Computed values

| crystal | symmetry | method | remark | InSe–InS mixing energy (C2/m endmembers as reference) [meV per atom] |
|---|---|---|---|---|
| ordered InSe₀.₇₅S₀.₂₅ | P1 | r2SCAN+D4 | doubtful: it includes the strain energy of another functional's geometry | 3.135 |